Computed values

- magnetoplumbite-type SrGa12O19, vacant oxygen site (Va_O), Wyck. 6h, x/a = 0.82, y/b = 0.64, z/c = 0.25: r²SCAN with HSE06 band edges (remark: further charges may be stable; By its imaginary polar vibration the perfect crystal would distort at 0 K, and these numbers are for the undistorted form) zero-phonon line for hole capture in charge state +1 2.37 eV, reorganization energy for hole capture by the q = +1 defect 1.07 eV, average phonon energy ⟨ħω⟩ for hole trapping at a defect of charge +1 49 meV, lower bound on the electron–phonon coupling strength (Huang–Rhys S) for hole capture at defect charge +1 21.6, classical barrier for nonradiative hole capture in charge state +1 0.40 eV, luminescence peak if a centre of charge +1 captures a hole radiatively 1.31 eV
- tetragonal La2Rh4BiAs3 [P-4m2]: r²SCAN real relative permittivity (n² − k²) at 633 nm 2.3, imaginary dielectric function ε2(633 nm) 15
- orthorhombic Sr2LaGaSe5 [Cmc21]: r²SCAN r2SCAN-calculated gap in the absence of spin-orbit effects 1.48 eV
- melt-quenched amorphous Ga2O3-SiO2 (molar ratio 57.5:42.5): r²SCAN with HSE06's shift (remark: a learned potential made the glass) refractive index n at λ = 633 nm 1.741
- FeCoAl2 [Pmma]: r²SCAN second-order elastic constant C44 133 GPa, second-order elastic constant C55 45.0 GPa, second-order elastic constant C66 145 GPa
- cubic Ir2HgGa [Fm-3m]: LDA cell volume per atom 15.2 A^3/atom
- Sr2PdPt4Si3 [P-4m2]: r²SCAN real relative permittivity (n² − k²) at 633 nm -4.7, imaginary dielectric function ε2(633 nm) 14
- orthorhombic NaCuTiS3 [Pnma], holes: HSE06 + SOC Seebeck coefficient at 900 K and a carrier concentration of 1e+18 cm⁻³ 384 μV/K, Seebeck coefficient at 900 K and a carrier concentration of 1e+19 cm⁻³ 464 μV/K, Seebeck coefficient at 900 K and a carrier concentration of 1e+20 cm⁻³ 274 μV/K, Seebeck coefficient at 900 K and a carrier concentration of 1e+21 cm⁻³ 99 μV/K
- tetragonal Rb2Ca2BiP [P4mm]: r²SCAN + SOC valence-band spin splitting 0.00 meV, conduction-electron spin splitting 0.00 meV, linear spin-splitting coefficient of the conduction band 0.16 eV Å
- tetragonal YbFe2Ge2(101) surface [I4/mmm], outermost layer half a plane of Yb, subsurface Fe: r²SCAN γ_surf 1.46 J m-2
- tetragonal NbAuZn2 [P4/mmm]: r²SCAN real relative permittivity (n² − k²) at 633 nm -4.1, imaginary dielectric function ε2(633 nm) 17
- rhombohedral Rb2Pt(OH)6 [R-3]: r²SCAN E_hull 0.0 meV per atom, cohesion energy 3.75 eV/atom, calculated density 4.71 g/cm^3, formation energy per atom including spin-orbit coupling -1.204 eV/atom
- D023 HfAl3 [I4/mmm], electrons: r²SCAN + SOC (remark: The undoped crystal's own electrons and holes change the coefficient by 10 μV/K or more up to 10²¹ per cm³ at 300 K, up to 10²¹ at 600 K and up to 10²¹ at 900 K, and the second set's often at heavier doping and lower temperature too. Those values, of which some even have their sign reversed, hang on the overlap, and on giving electrons and holes the same relaxation time) Seebeck coefficient at room temperature and a carrier concentration of 1e+18 cm⁻³ 1 μV/K, Seebeck coefficient at room temperature and a carrier concentration of 1e+19 cm⁻³ 1 μV/K, Seebeck coefficient at room temperature and a carrier concentration of 1e+20 cm⁻³ 1 μV/K
- triclinic Ti2Ta4Nb [P-1]: r²SCAN B0 168 GPa
- hexagonal Hf3Zr3FeSn2 [P-62m]: r²SCAN average Hf Bader charge 0.86 e, average Zr Bader charge 1.06 e, average Fe Bader charge -2.28 e, average Sn Bader charge -1.74 e
- trigonal Al2CF2 [P-3m1]: LDA (remark: doubtful: the cell is unstable against strain in DFT) shear modulus (VRH average) 25.66 GPa, modulus of elasticity (Hill average) 69.53 GPa, c11 257.8 GPa, c12 156.9 GPa, c13 22.19 GPa, c33 56.47 GPa